At the r²SCAN level, Au₉Nb₂Hf (space group P3̄m1) (at the lattice parameters of Nb₂VAu₉) (remark: doubtful: a missing or small moment may come from starting with too little spin, or none) shows a wavenumber of the lowest-lying optical phonon at the Brillouin zone centre (negative if imaginary) of -25.71 cm^-1.

According to r²SCAN, NiScSi₂ (space group Cmcm) has a L* value of 76, an a* (CIELAB colour) of -3, a b* of 1 and a colour coordinate C* (CIELAB) of 3.

At the r²SCAN level, RhTi₅ (space group P4/mmm) shows a bulk modulus B of 130 GPa.

According to r²SCAN, Fe3Zn5 (space group Cmmm) has a volumetric mass density of 8.01 g/cm3, a decomposition energy (negative if stable) of 18 meV atom⁻¹, a cohesive energy (E_coh) of 2.68 eV atom⁻¹ and a density of states at the Fermi energy of 0.33 per eV per atom.

At the r²SCAN+rVV10 level, the (10-1) surface of Al2Te5 (space group C2/m) (ending in half a plane of Te over Te and Te) shows an azimuthally averaged tensile surface stress of 0.0 N/m.

At the HSE level, the Li_{Mg} defect in orthopyroxene MgGeO₃ (Wyckoff 8c, x = 0.16, y = 0.12, z = 0.51) (remark: further charges may be stable) shows an ε(-/0) − Ev of 1.14 eV and an Ec − ε(-/0) of 3.86 eV.

According to r²SCAN+rVV10, Al₉InMg₅Te₂₀(110) (space group I4̄) (remark: may be polar) has a specific surface energy of 0.6 J/m².

At the r²SCAN level, Sn₅Cu₆Ca₃ (space group Immm) shows a Cu 3d orbital occupancy per atom of 9.8, a band center ε_3d − EF of occupied Cu states of -3.23 eV, a Sn 5s orbital occupancy per atom of 1.6, a band center ε_5s − EF of occupied Sn states of -7.55 eV, a Sn 5p orbital occupancy per atom of 3.4 and a band center ε_5p − EF of occupied Sn states of -2.81 eV.

According to r²SCAN, AlZnNa₂F₇ (space group Imma) has a bulk modulus B of 71 GPa.

According to r²SCAN, ZnNi₅Fe₄ (space group P4/m) has a largest site-resolved magnetic moment of 2.97 μB, a μ_0M_s of 1.51 T, an abs(P(EF)) of 46 % and an energy gain of the FM state over the most stable alternative spin configuration of 83 meV per magnetic atom.

According to r²SCAN, Re₃CsO₆F₁₀ (space group P1̄) has a B/G of 1.88, a longitudinal sound velocity vL of 1.89 km s⁻¹, a transverse acoustic velocity of 1.05 km s⁻¹, an average elastic wave velocity vm of 1.17 km s⁻¹, a T_Debye of 136 K and a κ_min of 0.34 W/m·K.

At the rVV10 level, C₁₄H₁₆Cl₂N₂O₆ (space group P1̄) ((100) in-plane biaxial strain of -1.2%) shows a theoretical lowest direct band-gap energy E_dir of 1.434 eV.